Compound	Symmetry	Method	Result
Hg1 S2 Ta1	Pmc21	rev-vdW-DF2	volume of the unit cell (Z = 2) 175.3 Å³
Ge1 Pt6 Si2	P31m	PET-MAD-S 1.6 (machine-learned potential)	volume of the unit cell 136.6 Å³; number of atoms in the cell 9
Ba1 Ca1 O6 Ra1 W1	F-43m	PBEsol+D3(BJ)	volume of the unit cell (Z = 4) 580.0 Å³
w-boron nitride	-	DFT (r2SCAN)	volume of the unit cell (Z = 2) 23.65 Å³